When AuInZr2 (space group P4/mmm) is calculated with r2SCAN meta-GGA, the G is 45.4 GPa, the elastic modulus is 121 GPa, the Poisson ratio (ν) is 0.33, the density ρ is 9.91 g/cc, the B is 117 GPa and the Ranganathan–Ostoja-Starzewski anisotropy index is 1.3.